Crystal  Symmetry  Method  Result
TiCoPdSn  I-4m2  r²SCAN  number of electrons in occupied 5s states per Sn atom 1.3; EF-referenced center of mass of the occupied Sn 5s partial DOS -8.78 eV; number of electrons in occupied 5p states per Sn atom 3.2; EF-referenced center of mass of the occupied Sn 5p partial DOS -3.96 eV
BaInSn  P-6m2  r²SCAN  number of electrons in occupied 5p states per Ba atom 6.0; EF-referenced center of mass of the occupied Ba 5p partial DOS -14.14 eV; number of electrons in occupied 5s states per In atom 1.2; EF-referenced center of mass of the occupied In 5s partial DOS -6.23 eV; number of electrons in occupied 5p states per In atom 2.5; EF-referenced center of mass of the occupied In 5p partial DOS -2.71 eV
C30H32N2O8  P-1, #2  r2SCAN+rVV10  number of electrons in occupied 2p states per C atom 2.7; C 2p-band center vs. VBM (occupied states) -5.62 eV; number of electrons in occupied 1s states per H atom 0.6; H 1s-band center vs. VBM (occupied states) -6.01 eV; number of electrons in occupied 2p states per O atom 4.3; O 2p-band center vs. VBM (occupied states) -4.93 eV
Hf2FeAg  P4/mmm, #123  r²SCAN  number of electrons in occupied 5d states per Hf atom 3.1; EF-referenced center of mass of the occupied Hf 5d partial DOS -2.26 eV; number of electrons in occupied 3d states per Fe atom 6.9; EF-referenced center of mass of the occupied Fe 3d partial DOS -1.94 eV; number of electrons in occupied 4d states per Ag atom 9.7; EF-referenced center of mass of the occupied Ag 4d partial DOS -5.51 eV
Mg2ZnRuO6  R3, #146  r²SCAN  number of electrons in occupied 3d states per Zn atom 9.9; EF-referenced center of mass of the occupied Zn 3d partial DOS -5.08 eV; number of electrons in occupied 4d states per Ru atom 5.4; EF-referenced center of mass of the occupied Ru 4d partial DOS -4.79 eV; number of electrons in occupied 2p states per O atom 5.1; EF-referenced center of mass of the occupied O 2p partial DOS -3.05 eV
SrLaSe2F  P4/nmm, #129  r2SCAN+rVV10  number of electrons in occupied 2p states per F atom 5.8; F 2p-band center vs. VBM (occupied states) -4.14 eV
C7H9NOS  P21/c, #14  r2SCAN+rVV10  number of electrons in occupied 2p states per C atom 2.9; C 2p-band center vs. VBM (occupied states) -4.56 eV; number of electrons in occupied 1s states per H atom 0.6; H 1s-band center vs. VBM (occupied states) -5.62 eV; number of electrons in occupied 2p states per O atom 4.8; O 2p-band center vs. VBM (occupied states) -2.85 eV
HfTiSe4  P2/m  r2SCAN+rVV10  number of electrons in occupied 5d states per Hf atom 2.7; number of electrons in occupied 3d states per Ti atom 2.6; Ti 3d-band center vs. VBM (occupied states) -3.00 eV; number of electrons in occupied 4p states per Se atom 4.5; Se 4p-band center vs. VBM (occupied states) -2.93 eV
C13H13Cl3CuN4O2  P-1  r2SCAN+rVV10  number of electrons in occupied 3d states per Cu atom 9.3; Cu 3d-band center vs. VBM (occupied states) -2.10 eV; number of electrons in occupied 2p states per C atom 2.6; C 2p-band center vs. VBM (occupied states) -5.42 eV; number of electrons in occupied 2p states per O atom 5.0; O 2p-band center vs. VBM (occupied states) -4.07 eV
rock-salt ZrC  -  r²SCAN  number of electrons in occupied 4d states per Zr atom 2.7; number of electrons in occupied 2p states per C atom 3.3; EF-referenced center of mass of the occupied C 2p partial DOS -2.57 eV
CsH  Pm-3m, #221  r2SCAN+rVV10  number of electrons in occupied 5p states per Cs atom 6.0; Cs 5p-band center vs. VBM (occupied states) -8.61 eV; number of electrons in occupied 1s states per H atom 1.6; H 1s-band center vs. VBM (occupied states) -0.75 eV
BaPtGe2  Cmcm  r²SCAN  number of electrons in occupied 4p states per Ge atom 3.0; EF-referenced center of mass of the occupied Ge 4p partial DOS -2.81 eV